Computed values

crystal  symmetry  system  method  remark  result
AcP5  P21/m  -  r2SCAN  -  mean Bader charge (Ac) 1.97 e; mean Bader charge (P) -0.39 e
Fe3Pd2Pt  Cmmm, no. 65  -  r2SCAN  -  reflectance (450 nm) 57 %; reflectance (550 nm) 61 %; reflectance (633 nm) 63 %; reflectance (650 nm) 63 %
SrV4S8  R3m  -  HSE06  -  calculated band gap 0.69 eV
ScAl3(100) (Pm-3m)/Ba2ZrO4(001) (I4/mmm)  -  -  r2SCAN+rVV10  this method failed a lab check: work of separation  work of separation 1.41 J/m²
Hf5ZrRu6  Cmmm, no. 65  -  r2SCAN  -  states at Fermi level with spin-orbit coupling 0.16 per eV per atom; cohesive energy with spin-orbit coupling 6.87 eV/atom
AgSbSe  P2_1/c, no. 14  start: HSE06  G0W0 from HSE06 with spin-orbit coupling  -  margin of the class by G0W0 0.16 eV; inversion energy by G0W0 (negative if inverted) -0.30 eV
Ta3NbC2  P3m1  -  r2SCAN  -  volume 13.9 Å³/atom
Sr2Pd2ZnGa  Ibam, no. 72  -  r2SCAN  -  states at the Fermi level 0.54 per eV per atom
Sr2Ge2S5  P2_1/c, no. 14  -  r2SCAN  -  formation energy -1.35 eV/atom
C12H10B2N2O2  P2_1/c, no. 14  -  r2SCAN+rVV10  -  electron density of states mass 6.3 m_e; effective density of conduction states at 300 K 3.9e+20 per cm³; distance to the next conduction band 0.00 eV; hole mass 2.4 m_e; hole density of states mass 5.2 m_e; effective density of valence states at 300 K 3e+20 per cm³
PbBi2Se4  R-3m  -  r2SCAN+rVV10  -  lattice thermal conductivity along a at 300 K by the Boltzmann equation in r2SCAN 1.72 W/(m K); lattice thermal conductivity along b at 300 K by the Boltzmann equation in r2SCAN 1.72 W/(m K); lattice thermal conductivity along c at 300 K by the Boltzmann equation in r2SCAN 0.63 W/(m K); free path beyond which half of the heat is carried at 300 K by the Boltzmann equation in r2SCAN 23.7 nm; mean lattice thermal conductivity with one isotope of each element at 300 K by the Boltzmann equation in r2SCAN 1.36 W/(m K); share of the heat-carrying phonons' scattering that is by four-phonon collisions at 300 K by the Boltzmann equation in r2SCAN 7.5 %
Tl2CdGeTe4  I-42m  -  r2SCAN+rVV10  -  formation energy -0.33 eV/atom
CrPd12In3  P4/mmm, no. 123  -  r2SCAN  -  electrons per atom (filled shells, Cr 3d) 4.8; band centre from the Fermi level (filled shells, Cr 3d) -1.84 eV; electrons per atom (filled shells, Pd 4d) 9.3; band centre from the Fermi level (filled shells, Pd 4d) -2.57 eV; electrons per atom (filled shells, In 5s) 1.1; band centre from the Fermi level (filled shells, In 5s) -5.99 eV
Be2GeSiAs4  I-4, no. 82  substitutional oxygen on the arsenic site (O_As), optimal growth conditions for forming the defect  r2SCAN with HSE06 band edges  -  formation energy with Fermi level in mid gap 3.65 eV
Sr2NiSi2  C2/m, no. 12  -  r2SCAN  -  unscreened plasma energy of free electrons 3.31 eV; least unscreened plasma energy over polarisations 1.73 eV; lowest plasmon 12.77 eV; sunlight absorbed by an opaque piece 53 %; daylight through a 10 nm film 42 %; width of hyperbolic range 0.00 eV
diamond-cubic germanium  Fd-3m, no. 227  indium at a substitutional site paired with indium at a substitutional site (In_Ge–In_Ge)  HSE06  -  binding energy (positive if they attract) (Fermi level at the valence band's top) 0.13 eV; binding energy (positive if they attract) (Fermi level at mid-gap) -0.51 eV; binding energy (positive if they attract) (Fermi level at the conduction band's bottom) -0.70 eV; binding energy (positive if they attract) (between neutral defects) 0.13 eV